When NbCoSn half-Heusler is calculated with DFT-PBEsol, the lowest optical phonon at the zone centre (negative if imaginary) is 212.8 cm⁻¹, the mean linear thermal expansion coefficient at 300 K is 6.925 10⁻⁶/K, the mean Grüneisen parameter at 300 K is 1.605, the heat capacity at constant pressure at 300 K is 69.75 J/(mol K) and the entropy at 298.15 K is 86.70 J/(mol K).
When Sc<sub>3</sub>GaN (space group Pm-3m, cubic) is calculated with DFT-r2SCAN, the lowest optical phonon at the zone centre (negative if imaginary) is 148.4 cm⁻¹, the mean linear thermal expansion coefficient at 300 K is 7.996 10⁻⁶/K, the mean Grüneisen parameter at 300 K is 1.321, the heat capacity at constant pressure at 300 K is 109.80 J/(mol K) and the entropy at 298.15 K is 124.80 J/(mol K).
We ran DFT-r2SCAN on CdAlSbS (space group R3m, rhombohedral) and found that its lowest optical phonon at the zone centre (negative if imaginary) is 49.04 cm⁻¹, its mean linear thermal expansion coefficient at 300 K is 6.535 10⁻⁶/K, its thermal expansion coefficient across the c axis at 300 K is 6.989 10⁻⁶/K, its thermal expansion coefficient along the c axis at 300 K is 5.627 10⁻⁶/K, its mean Grüneisen parameter at 300 K is 0.786 and its heat capacity at constant pressure at 300 K is 91.84 J/(mol K).
We ran PET-OMAD-S (machine-learned potential) on Ta<sub>3</sub>W (space group P4/mmm, tetragonal) and found that its lowest optical phonon at the zone centre (negative if imaginary) is 94.72 cm⁻¹, its mean linear thermal expansion coefficient at 300 K is 8.144 10⁻⁶/K, its mean Grüneisen parameter at 300 K is 2.060, its heat capacity at constant pressure at 300 K is 98.36 J/(mol K) and its entropy at 298.15 K is 163.20 J/(mol K).
When bismuth phosphate (BiPO4) (space group Cmcm, orthorhombic) is calculated with DFT-PBEsol, the lowest optical phonon at the zone centre (negative if imaginary) is 22.09 cm⁻¹, the mean linear thermal expansion coefficient at 300 K is 7.244 10⁻⁶/K, the mean Grüneisen parameter at 300 K is 0.818, the heat capacity at constant pressure at 300 K is 105.60 J/(mol K) and the entropy at 298.15 K is 126.72 J/(mol K). Experiment gives BiPO4 (monoclinic, P21/c) a standard entropy of 123 J/(mol K).
When Hf2MoPd (space group Fm-3m) is calculated with DFT (LDA), the lowest optical phonon at the zone centre (negative if imaginary) is 151.3 cm⁻¹, the mean linear thermal expansion coefficient at 300 K is 7.295 10⁻⁶/K, the mean Grüneisen parameter at 300 K is 1.756, the heat capacity at constant pressure at 300 K is 98.00 J/(mol K) and the entropy at 298.15 K is 144.72 J/(mol K).
When TiRuIrIn (space group F-43m) is calculated with DFT-PBEsol, the lowest optical phonon at the zone centre (negative if imaginary) is 179.5 cm⁻¹, the mean linear thermal expansion coefficient at 300 K is 7.437 10⁻⁶/K, the mean Grüneisen parameter at 300 K is 1.982, the heat capacity at constant pressure at 300 K is 95.12 J/(mol K) and the entropy at 298.15 K is 126.40 J/(mol K).
We ran DFT-r2SCAN on Mg<sub>2</sub>NiAu (space group Fm-3m, cubic) and found that its lowest optical phonon at the zone centre (negative if imaginary) is 100.5 cm⁻¹, its mean linear thermal expansion coefficient at 300 K is 17.13 10⁻⁶/K, its mean Grüneisen parameter at 300 K is 2.006, its heat capacity at constant pressure at 300 K is 96.72 J/(mol K) and its entropy at 298.15 K is 139.40 J/(mol K).
We ran PET-OMAD-S (machine-learned potential) on ordered In<sub>0.8</sub>Al<sub>0.2</sub>As (space group I-4m2, tetragonal) and found that its lowest optical phonon at the zone centre (negative if imaginary) is 42.51 cm⁻¹, its mean linear thermal expansion coefficient at 300 K is 4.294 10⁻⁶/K, its mean Grüneisen parameter at 300 K is 0.491, its heat capacity at constant pressure at 300 K is 47.14 J/(mol K) and its entropy at 298.15 K is 76.20 J/(mol K).
We ran DFT-PBEsol on ordered In<sub>0.5</sub>Ga<sub>0.5</sub>P<sub>0.75</sub>As<sub>0.25</sub> (space group Cmm2, orthorhombic) and found that its lowest optical phonon at the zone centre (negative if imaginary) is 60.77 cm⁻¹, its heat capacity at constant pressure at 300 K is 45.36 J/(mol K) and its entropy at 298.15 K is 62.60 J/(mol K).
When CuCdInS<sub>3</sub> (space group Cm, monoclinic) is calculated with PET-OMAD-S (machine-learned potential), the lowest optical phonon at the zone centre (negative if imaginary) is 52.11 cm⁻¹, the mean linear thermal expansion coefficient at 300 K is 5.664 10⁻⁶/K, the mean Grüneisen parameter at 300 K is 0.660, the heat capacity at constant pressure at 300 K is 138.48 J/(mol K) and the entropy at 298.15 K is 210.60 J/(mol K).
We ran DFT-PBEsol on TaZrWMo (space group F-43m, cubic) and found that its lowest optical phonon at the zone centre (negative if imaginary) is 154.9 cm⁻¹, its mean linear thermal expansion coefficient at 300 K is 6.623 10⁻⁶/K, its mean Grüneisen parameter at 300 K is 1.759, its heat capacity at constant pressure at 300 K is 99.28 J/(mol K) and its entropy at 298.15 K is 142.72 J/(mol K).